Computed values

C8H4Br2O2 (space group C2/c) / rVV10 / cell volume V (64 atoms): 816.7 Å³ / volume per atom: 12.76 Å³
Ni7AlSn2As2 (space group I4/mmm) / r²SCAN / unit cell volume (Z = 2): 361.7 Å³ / volume per atom: 15.07 Å³
rhombohedral Al$_{4}$BP$_{5}$ (space group R3m, no. 160) / GFN1-xTB (tight binding) / unit cell volume (hexagonal axes): 588.7 Å³ / number of formula units Z: 3 / volume per atom: 19.62 Å³
trigonal TiSiC$_{2}$ (space group P3m1, no. 156) / GGA-PBE / conventional cell volume: 94.52 Å³ / number of formula units Z: 2
monoclinic Y$_{6}$In$_{3}$PN$_{2}$ (space group C2/m, no. 12) / HSE12s / volume of the unit cell (24 atoms): 545.4 Å³
Nd2Ni2O5 (space group Pbam) / PBE+U / cell volume: 224.8 Å³ / number of formula units Z: 2 / volume per atom: 12.49 Å³
rhombohedral WMo$_{2}$Te$_{6}$ (space group R3m, no. 160) / HSE06+D3 / cell volume (hexagonal axes): 633.4 Å³ / number of formula units Z: 3
ZrCoPt2 (space group P4/mmm) / r²SCAN / cell volume (Z = 1): 61.40 Å³
rhombohedral CsNa$_{2}$Bi (space group R3m, no. 160) / r²SCAN / unit cell volume (hexagonal axes, Z = 3): 542.4 Å³
Li4Sc7Zr10N19 (space group P3m1) / r²SCAN / unit cell volume: 454.0 Å³ / number of formula units Z: 1
wolframite InTaO4 (space group P2/c) / BEEF-vdW / unit cell volume: 150.8 Å³ / number of atoms in the cell: 12
Ba11Sr4 (space group P42/mnm) / r²SCAN / cell volume V (Z = 2): 1960 Å³
tetragonal CaOsB (space group P4/nmm, no. 129) / GGA-PBEsol / cell volume (6 atoms): 126.5 Å³
tetragonal LaIr$_{2}$Ge$_{2}$ (space group P4/nmm, no. 129) / r²SCAN / unit-cell volume: 187.0 Å³ / number of atoms in the cell: 10
hexagonal V$_{2}$GaC (space group P6$_{3}$/mmc, no. 194) / GGA-PBEsol / volume of the conventional unit cell: 92.72 Å³ / number of atoms in the cell: 8
cubic PdLiIn$_{2}$ (space group Fm$\bar{3}$m, no. 225) / PET-OMat-S (machine-learned potential) / cell volume V: 290.4 Å³ / number of atoms in the cell: 16 / volume per atom: 18.15 Å³
tetragonal Ca$_{2}$InSn (space group P4/mmm, no. 123) / r²SCAN / unit cell volume (4 atoms): 111.2 Å³ / volume per atom: 27.80 Å³
tetragonal Y$_{3}$CuNi$_{2}$ (space group P4/mmm, no. 123) / BEEF-vdW / volume of the unit cell (Z = 1): 121.1 Å³
trigonal Hg$_{2}$Te (space group P3$_{1}$21, no. 152) / r²SCAN+rVV10 / unit cell volume (Z = 3): 273.0 Å³
rhombohedral ZrTiN$_{2}$ (space group R$\bar{3}$m, no. 166) / LDA / unit-cell volume (hexagonal axes): 124.2 Å³ / number of formula units Z: 3
tetragonal Sr$_{2}$FeIr$_{4}$Ge$_{3}$ (space group P$\bar{4}$m2, no. 115) / GGA-PBEsol / cell volume V: 181.9 Å³ / number of formula units Z: 1
hexagonal V$_{2}$MoZrN$_{4}$ (space group P$\bar{6}$m2, no. 187) / r²SCAN+rVV10 / cell volume V: 78.72 Å³ / number of formula units Z: 1 / volume per atom: 9.840 Å³
hexagonal Zr$_{10}$Al$_{3}$P$_{3}$ (space group P$\bar{6}$2m, no. 189) / GGA-PBE / unit-cell volume: 312.2 Å³ / number of atoms in the cell: 16
hexagonal Sr$_{2}$Au$_{2}$PAs (space group P$\bar{6}$m2, no. 187) / rMS-RPBEl / unit cell volume: 147.2 Å³ / number of atoms in the cell: 6
tetragonal Sc$_{4}$RuAu$_{3}$ (space group P4/mmm, no. 123) / r²SCAN / volume of the conventional unit cell (Z = 1): 148.4 Å³
orthorhombic La$_{12}$InGe$_{5}$ (space group Immm, no. 71) / r²SCAN / volume of the conventional unit cell (36 atoms): 1132 Å³
Ca3Hf2Ge2Mo3O20 (space group C2/c) / HSE / unit cell volume (Z = 4): 1410 Å³
Tl2CdPuSe4 (space group P2/m) / r²SCAN+rVV10 / unit cell volume: 221.9 Å³ / number of atoms in the cell: 8
orthorhombic Pt$_{3}$Ir$_{2}$Co (space group Cmmm, no. 65) / MACE-MPA-0 (machine-learned potential) / cell volume: 349.7 Å³ / number of formula units Z: 4 / volume per atom: 14.57 Å³
scheelite-type RbOsO4 / r²SCAN / cell volume (Z = 4): 453.4 Å³
tetragonal Sc$_{6}$Pd$_{2}$Ga$_{3}$Sn (space group I4mm, no. 107) / HSE / unit cell volume: 463.5 Å³ / number of atoms in the cell: 24
cubic sodium rhenate(VII) (space group F$\bar{4}$3m, no. 216) / GGA-PBE / conventional cell volume: 808.3 Å³ / number of atoms in the cell: 24